Simulation summary

Formula	Symmetry	Method	Remark	Total spin moment [μB/formula unit]
Sc2WCoOs4B2	P4/mbm	DFT-r2SCAN	the magnetic order is undecided	0.00
MnIr4Ga3	Im-3m	DFT-r2SCAN	-	0.00
hexagonal Ti4GeSiC2	P-6m2	DFT-r2SCAN	-	0.00
triclinic Nb16Bi15LuO64	P1	DFT-r2SCAN	-	0.00
tetragonal AgBr	P4/nmm	HSE06+D3	-	0.00
monoclinic Ba2RbP5O15	Pc	r²SCAN+rVV10	-	0.00
tetragonal MoMgO4	I41/amd	DFT-r2SCAN	-	0.00
tetragonal Fe3Mn2Si5	P4/mnc	DFT-r2SCAN	the magnetic order is undecided	0.99
tetragonal FeScGeH	P4/nmm	DFT-r2SCAN	-	2.67
rhombohedral AlNi4Mn2Ge	R-3m	DFT-r2SCAN	-	9.08
hexagonal GdHIBr	P63mc	r²SCAN+rVV10	-	0.00
rhombohedral ZrCaN2	R-3m	DFT-r2SCAN	-	0.00
NaLi4AuO4	C2/m	DFT-r2SCAN	-	0.00
tetragonal PaCP	P4/nmm	DFT-r2SCAN	-	0.00
cubic FeMn2Ge	F-43m	DFT-HSE06	other calculations of this phase find no net moment	8.56
cation-ordered wurtzite WZn3N4	-	DFT-r2SCAN	-	0.00